First-principles data

* NPtTi$_3$ (Pm$\bar{3}$m): r²SCAN unit cell volume 67.90 Å³, number of formula units Z 1
* CoPtAuCu (Pmm2): SevenNet-0 (machine-learned potential) volume of the conventional unit cell 57.55 Å³, number of atoms in the cell 4
* otavite (CCdO$_3$): r2SCAN0 unit-cell volume (hexagonal axes, 30 atoms) 339.9 Å³
* Sc2CuAgSe4 (Cm): r²SCAN conventional cell volume (Z = 2) 356.5 Å³
* Cd$_3$Hg$_2$S$_4$Te (Imm2): PBEsol volume of the unit cell 535.5 Å³, number of atoms in the cell 20
* CoNiAl (Cm): PET-OMat-S (machine-learned potential) cell volume (Z = 4) 139.0 Å³
* LiNa$_2$O$_4$Sb (P$\bar{6}$m2): PBE unit cell volume (8 atoms) 108.7 Å³, volume per atom 13.59 Å³
* GeP$_4$SnZn$_2$ (I$\bar{4}$): PBEsol volume of the conventional unit cell 336.2 Å³, number of atoms in the cell 16, volume per atom 21.01 Å³
* LiPd2H2 (I4/mmm): r²SCAN cell volume (Z = 2) 97.30 Å³, volume per atom 9.730 Å³
* Cr$_3$O$_6$Sb (R$\bar{3}$): r2SCAN+U+rVV10 unit cell volume (hexagonal axes) 724.8 Å³, number of formula units Z 6
* Li4As2O7 (P-1): r²SCAN unit cell volume 301.6 Å³, number of atoms in the cell 26
* Li2ZrF6 (C2/c): r²SCAN cell volume (Z = 4) 384.8 Å³, volume per atom 10.69 Å³
* In$_2$Pb (Fm$\bar{3}$m): r²SCAN volume of the conventional unit cell 392.9 Å³, number of atoms in the cell 12
* La2CuSn (P21/m): r²SCAN cell volume 233.4 Å³, number of formula units Z 2
* Sr2Bi2O2Se3 (C2/m): r²SCAN volume of the conventional unit cell (Z = 2) 446.8 Å³, volume per atom 24.82 Å³
* Ga4Al (C2/m): HSE06 cell volume V 178.8 Å³, number of formula units Z 2